Simulation summary

[revPBE+D3] orthorhombic CaIrO₃ (calcium iridate) [#63]: site-resolved spin magnetic moment of Ir = 0.33 μ_B